Crystal	Space group	experimental value	Method	Result
γ-InSe	R3m	band gap 1.32 eV (rhombohedral, indirect)	HSE06	calculated electronic band gap 1.1 eV
cubic AcAs	Fm-3m	-	LAK	net spin moment 0.0 Bohr magnetons per atom